Within N12, CrNi2Ag intermetallic in P4/mmm is found to have a cell volume of 48.84 Å³ and a number of formula units Z of 1.